Calculated properties

| Formula | Symmetry | Case | Functional | Remark | Result |
|---|---|---|---|---|---|
| palmierite (K2Pb(SO4)2) | - | nitrogen-for-oxygen substitution, site 6c at 0 0 0.33 | r2SCAN with HSE06 band edges | - | (1+/2+) charge transition level above the VBM 1.53 eV; (1+/2+) charge transition level below the CBM 4.53 eV; (0/1+) charge transition level above the VBM 1.60 eV; (0/1+) charge transition level below the CBM 4.46 eV; (1-/0) charge transition level above the VBM 2.09 eV; (1-/0) charge transition level below the CBM 3.97 eV |
| BaPdO3 | P63cm | - | r2SCAN meta-GGA | - | calculated bandgap 1.91 eV |
| Pb2TiNbO6 | P4/mmm | -1% biaxial strain in the (001) plane | HSE06 hybrid DFT | - | wavenumber of the lowest-lying optical phonon at the Brillouin zone centre (negative if imaginary) -36.06 1/cm |
| tetragonal double perovskite Sr2CdWO6 | I4/m | at 6 GPa | DFT (PBEsol) | - | wavenumber of the lowest-lying optical phonon at the Brillouin zone centre (negative if imaginary) -80.11 1/cm; average electronic part of the relative permittivity 4.810; static refractive index n(0) averaged over directions 2.193; linear birefringence (e-ray index minus o-ray index) 0.011 |
| YAl2Si2 | P-3m1 | - | r2SCAN meta-GGA | - | resistivity at 300 K with current parallel to a 10 μΩ-cm; ρ (I ∥ c) at 300 K 110 μΩ-cm |
| LaAlSeS | Pm | +1.6% biaxial strain in the (001) plane | PET-OMAD-S (machine-learned potential) | without LO-TO splitting | highest phonon wavenumber at q = 0 (without LO–TO splitting) 289 1/cm |
| La2PtIn | Cmcm | - | r2SCAN meta-GGA | - | magnitude of CQ(In) 223 MHz; highest ν_NQR(In) 36.6 MHz |
| a-BCN:H (19 at.% B, 61 at.% C, 8 at.% N and 12 at.% H, 2.647 g/cm3) | - | - | r2SCAN+rVV10 | a learned potential made the glass; the glass is under strong stress; this method failed its lab check; its conductivities tend to be low | κAF at 100 K 0.440 W/(m K); κAF at 150 K 0.822 W/(m K); κAF at 200 K 1.20 W/(m K); κAF at 250 K 1.55 W/(m K); κAF at 400 K 2.28 W/(m K); κAF at 500 K 2.57 W/(m K) |
| Sr(OH)2·H2O | Pmc21 | - | r2SCAN+rVV10 and r2SCAN | - | electron polaron coupling constant α 2.77; binding energy of the electron polaron 167 meV; polaron mass for electrons 0.88 m_0; Fröhlich electron-phonon coupling parameter for holes 7.99; average longitudinal optical (LO) phonon energy 58 meV |
| CePuAl4 | F-43m | - | r2SCAN meta-GGA | - | average Bader volume per Ce atom 21.9 Å³; average Bader volume per Pu atom 23.3 Å³; average Bader volume per Al atom 19.3 Å³ |
| TiV2S7 | P21/m | - | r2SCAN+rVV10 | - | atomic volume 18.4 A^3/atom |
| NiRhPtZn | I-4m2 | - | r2SCAN meta-GGA | - | Js 0.38 T; spin polarization at the Fermi level -30 % |
| LiAlCr4O8 | F-43m | - | r2SCAN+U | - | compression modulus 178 GPa |
| Mg6AuGa | I4/mmm | - | DFT (PBEsol) | - | wavenumber of the lowest-lying optical phonon at the Brillouin zone centre (negative if imaginary) 11.51 1/cm |
| NdPdGa3 | I-4m2 | (001) surface | RPBE | - | RPBE adsorption energy of C 2.80 eV |
| HfZr3O8 | P-43m | - | HSE06 hybrid DFT | - | calculated bandgap 5.75 eV |
| RhPd2Al2 | Cmmm | - | r2SCAN meta-GGA | - | density of states at the Fermi level 0.17 per eV per atom |
| Li3Ba3Sm2ScO9 | Pnma | - | r2SCAN+rVV10 | - | atomic volume 13.5 A^3/atom |
| LaCoAl | C2/m | - | r2SCAN meta-GGA | - | average Bader volume per La atom 22.8 Å³; average Bader volume per Co atom 20.8 Å³; average Bader volume per Al atom 16.9 Å³ |
| Y2IrSi | Amm2 | - | r2SCAN meta-GGA | - | ε2^inter(0.5 eV) 50; ε2^inter(0.75 eV) 40; ε2^inter(1 eV) 42; ε2^inter(1.25 eV) 32; ε2^inter(1.5 eV) 30; ε2^inter(2 eV) 18 |
| WNi12Sn3 | P4/mmm | - | r2SCAN meta-GGA | - | Drude plasma energy ħΩ_p 2.15 eV; rms Fermi velocity ⟨v_F²⟩^(1/2) 1.78 ×10⁵ m/s; product of resistivity and mean free path 21.0 ×10⁻¹⁶ Ω m²; lowest plasma frequency ωp 1.18 eV; ħω_p (max) 2.50 eV; product of bulk resistivity and mean free path (ρ0λ) along the optimal axis 15.6 ×10⁻¹⁶ Ω m² |
| orthorhombic CsCaI3 | Pnma | no spin | r2SCAN+rVV10 | - | formation energy from the elements -1.86 eV/atom |
| Ti4RuPd | P4/mmm | - | HSE06 hybrid DFT | - | C33 220.6 GPa; C44 93.66 GPa; VRH Poisson's ratio 0.286; polycrystalline longitudinal elastic wave velocity vl 6.256 km/s; transverse acoustic velocity vT in polycrystalline form 3.424 km/s; Debye temperature from elastic constants 456.9 K |
| RbZn(HSeO3)2Cl | P2/c | native oxygen interstitial, in the growth that favours it most | r2SCAN with HSE06 band edges | - | defect formation energy at the valence band maximum (q = +1) 1.31 eV; defect formation energy at the valence band maximum (q = 0) 2.39 eV; defect formation energy at the valence band maximum (q = -1) 4.36 eV; defect formation energy at the valence band maximum (q = -2) 7.74 eV |